Computed values

Crystal	Space group	System	Functional	Remark	Result
Mn<sub>2</sub>Mo<sub>3</sub>TiB<sub>4</sub>	Amm2, No. 38	-	r2SCAN	-	formation energy -0.57 eV per atom
TbRbS<sub>2</sub> (0001) surface	R-3m, No. 166	top layer a half-occupied layer of Rb, then S, from the bulk band edges	HSE06	4f levels left out	surface electron affinity -0.95 eV
Zn<sub>5</sub>CdS<sub>6</sub>	Cm, No. 8	neutral S vacancy (site 4 of 6), 48-atom simulation cell, with respect to the elemental phases	PBEsol	-	formation energy 3.50 eV
Rb<sub>2</sub>SiH<sub>5</sub>F (100) surface	I4mm, No. 107	d<sub>slab</sub> = 11.4 Å	PET-MAD-S 1.6+D3(BJ) (machine-learned potential)	-	surface energy γ 0.30 J/m^2